Calculations on Pm-3m ScPd3(110) on F-43m CdS(110) with r²SCAN+rVV10 (remark: this method failed a lab check: work of separation) yield a separation work of 2.33 J m-2.

With r²SCAN+rVV10, we obtain for P42/mnm MoO2(001) on Fm-3m NbC(100) a separation work of 1.53 J m-2, a shortest nearest-neighbor distance across the interface of 2.03 angstrom and a contact potential difference Φ(MoO2) − Φ(NbC) of 0.865 eV.

Calculations on Ag(111) bonded to BaWO4(001) with r²SCAN+rVV10 (remark: this method failed a lab check: a work of adhesion's change between two substrates) yield an ideal work of separation (W_sep) of 0.49 J m-2, an effective work of adhesion min(W_sep, 2γ_metal) of 0.49 J m-2 and an angle of contact of 127 °.

With r²SCAN+rVV10, we obtain for BL PdCl2 an interfacial work of separation of 0.26 J m-2, an interlayer sliding stiffness of 24.4 GPa/nm and an interlayer gap between outermost atomic planes of 2.593 angstrom.

With r²SCAN+rVV10, we obtain for Na(100) (Im-3m) on LaBi(100) (Fm-3m) a separation work of 0.530 J m-2, a shortest nearest-neighbor distance across the interface of 3.01 angstrom and a contact potential difference Φ(Na) − Φ(LaBi) of -1.10 eV.

Calculations on I-42m Cu2CdSiTe4(001) on Fm-3m BaO(100) with r²SCAN+rVV10 yield a separation work of 0.689 J m-2, a shortest nearest-neighbor distance across the interface of 1.91 angstrom and a potential step due to the interface dipole of 2.18 eV.

Calculations on CaMg2Bi2(0001) (P-3m1) on Ge(111) (Fd-3m) with r²SCAN+rVV10 yield a separation work of 1.18 J m-2, a shortest nearest-neighbor distance across the interface of 2.66 angstrom and a potential step due to the interface dipole of -1.45 eV.

With r²SCAN+rVV10, we obtain for NbSb2(20-1) (C2/m) on CuTe(001) (Pmmn) a separation work of 0.326 J m-2, a shortest nearest-neighbor distance across the interface of 3.34 angstrom and a contact potential difference Φ(NbSb2) − Φ(CuTe) of 0.233 eV.

With r²SCAN+rVV10, we obtain for R-3m Ba3Nb2O8(0001) on Pnma SrCO3(001) a separation work of 1.08 J m-2, a shortest nearest-neighbor distance across the interface of 2.41 angstrom and a potential step due to the interface dipole of -0.38 eV.

With r²SCAN+rVV10, we obtain for NbC(100) (Fm-3m) on AlNbO4(110) (C2/m) (remark: this method failed a lab check: work of separation) a separation work of 0.913 J m-2.

Calculations on BL WAg2S4 with r²SCAN+rVV10 (remark: this method failed a lab check: work of separation) yield an interfacial work of separation of 0.221 J m-2.

With r²SCAN+rVV10, we obtain for MgO(100) (Fm-3m) on NiO(100) (Fm-3m) a separation work of 2.64 J m-2, a shortest nearest-neighbor distance across the interface of 2.09 angstrom and a potential step due to the interface dipole of -1.01 eV.